{"compound": "Sc5Sb3", "space_group": "Pnma", "method": "r²SCAN+rVV10", "average volume per atom [Å³/atom]": 23.1}
{"compound": "RuxTi1−xO2 (x = 0.75)", "space_group": "P4_2/mnm", "system": "randomly substituted solid solution", "method": "r2SCAN", "mean abs. μ_spin in Ru spheres [μB]": 0.90}
{"compound": "VW2Al", "space_group": "Ama2", "method": "r2SCAN", "C44 [GPa]": 165, "C55 [GPa]": 102, "C66 [GPa]": 106}
{"compound": "Sn2Pb3SSe4", "space_group": "I4/mmm", "system": "neutral lead antisite on the tin site, 30-atom cell", "method": "HSE06", "remark": "doubtful: the cells may differ in a second way, such as a distortion that only some of them made, so their differences needn't come from the stated change", "calculated max. energy gap near E_F [eV]": 0.314, "calculated E_LUMO − E_HOMO [eV]": 0.314}
{"compound": "Tutton salt Cs2Co(SO4)2·6H2O", "method": "r²SCAN+U", "incompressibility [GPa]": 27}
{"compound": "AgHoTe2", "space_group": "P-42_1m", "method": "HSE06", "undoped conductivity σ divided by scattering time τ at 900 K [×10¹⁸ per Ω m s]": 0.00093}
{"compound": "LaSnBi", "space_group": "Cmcm", "method": "the Boltzmann equation for a metal (on r²SCAN's electron-phonon coupling, with PBEsol's spin-orbit correction)", "electronic mean free path ℓ at T = 300 K from r²SCAN, with any spin–orbit coupling correction included [nm]": 7.8, "phonon-limited electrical resistivity at 300 K (r2SCAN, including any spin-orbit correction) [μΩ cm]": 36.89, "r2SCAN resistivity of a square wire of width 8 nm at 300 K, including any spin-orbit correction [μΩ cm]": 49.6, "electron transport relaxation time τ_tr at 300 K (Drude model, r2SCAN, incl. any SOC correction) [fs]": 11.0, "ratio of the resistivity along the least conductive direction to that along the most conductive": 7.44, "electron-phonon resistivity at 300 K along the direction of highest conductivity [μΩ cm]": 24.44}
{"compound": "Mg3CaO4", "space_group": "Cmmm", "method": "r²SCAN shifted to the HSE06 gap", "static index of refraction (electronic only)": 1.76, "high-frequency dielectric constant": 3.08, "RI at 589 nm": 1.78, "double refraction at long wavelengths": 0.004, "birefringence Δn at 589 nm": 0.004, "V_d": 54}